DFT results

Formula, Symmetry, Method, Result
C4Li3Na, Pmm2, MACE-MPA-0+D3(BJ) (machine-learned potential), volume of the unit cell 103.1 Å³; number of atoms in the cell 8
C4NbZr4, I4/m, r²SCAN, unit cell volume 253.8 Å³; number of formula units Z 2; volume per atom 14.10 Å³
B1 rubidium hydride, -, GGA-PBEsol, unit-cell volume 208.1 Å³; number of formula units Z 4; volume per atom 26.01 Å³
C2Ge7Sn, I-4m2, r²SCAN, conventional cell volume 382.6 Å³; number of formula units Z 2
aluminium metaborate, C2, GGA-PBE, volume of the conventional unit cell 784.4 Å³; number of atoms in the cell 40; volume per atom 19.61 Å³
AuBrS2, C2221, BEEF-vdW, cell volume V (Z = 4) 482.2 Å³
AgMo2O8Tm, P2/c, r²SCAN, volume of the conventional unit cell (Z = 2) 298.3 Å³; volume per atom 12.43 Å³
Co4Ni4AsP3, I4mm, r2SCAN+SOC, unit cell volume 270.4 Å³; number of formula units Z 2
dimagnesium silicate, P-3m1, r²SCAN, conventional cell volume 145.9 Å³; number of atoms in the cell 14
IrLi2Se5Te, P21/c, r²SCAN, unit cell volume (Z = 4) 765.4 Å³; volume per atom 21.26 Å³
AlMoRh, I4mm, PET-OMat-S (machine-learned potential), volume of the unit cell 86.70 Å³; number of atoms in the cell 6
GdHS, P63/mmc, PET-OMat-S (machine-learned potential), volume of the conventional unit cell (6 atoms) 94.11 Å³